Simulation summary

| formula | symmetry | theory | result |
|---|---|---|---|
| AgMoSi<sub>2</sub> | P4/nmm, no. 129 | DFT-r2SCAN | unit cell volume (Z = 2) 118.2 Å³ |
| ZnRu<sub>2</sub>V | Fm-3m, no. 225 | DFT-r2SCAN | unit cell volume (16 atoms) 211.9 Å³; volume per atom 13.24 Å³ |
| TiTaSi2 | P2/m | SG4 | unit cell volume (4 atoms) 60.29 Å³; volume per atom 15.07 Å³ |
| Ru<sub>4</sub>La<sub>2</sub>SiGe<sub>3</sub>N<sub>2</sub> | Amm2, no. 38 | DFT-r2SCAN | unit cell volume 409.3 Å³; number of formula units Z 2 |
| Ga<sub>2</sub>In<sub>5</sub>Mg<sub>12</sub> | C2/m, no. 12 | DFT-r2SCAN | unit cell volume (Z = 2) 851.6 Å³; volume per atom 22.41 Å³ |
| rutile VO2 | P42/mnm | DFT-PBEsol | unit cell volume (6 atoms) 58.41 Å³ |
| Ta4Co7Ni | C2/m | EAM (force field) | unit cell volume 311.5 Å³; number of atoms in the cell 24 |
| Ta4Mo | R-3m | OFR2 | unit cell volume (hexagonal axes, 15 atoms) 258.6 Å³ |
| HfNiAs | Pnma | DFT-PBE | unit cell volume 183.2 Å³; number of atoms in the cell 12; volume per atom 15.27 Å³ |
| NiAg2 | I4/mmm | MACE-MPA-0 (machine-learned potential) | unit cell volume 93.73 Å³; number of atoms in the cell 6 |
| RbCuCl2F | I4/mcm | DFT-r2SCAN | unit cell volume 434.0 Å³; number of formula units Z 4 |
| InNdO<sub>3</sub> perovskite | - | DFT-HSE06 | unit cell volume 272.4 Å³; number of atoms in the cell 20 |